compound  symmetry  method  E_inv (r2SCAN, negative for inverted bands) [eV]
Li2NiAt6  P-31m  r²SCAN with spin-orbit coupling  -0.34
PbP  P-6m2  r²SCAN with spin-orbit coupling  0.48